Simulation summary

formula & symmetry & method & unscreened free-carrier plasma energy ħω_p [eV] & lowest of the three principal unscreened plasma energies [eV] & energy of the lowest plasmon mode [eV] & solar-weighted absorptance of an optically thick sample [%] & visible light transmittance of a 10 nm film [%] & hyperbolic window width [eV] \\
\hline
Sc2Rh5SnB2 & P4/mbm, no. 127 & r2SCAN & 3.18 & 1.40 & 13.24 & 47 & 24 & 0.00 \\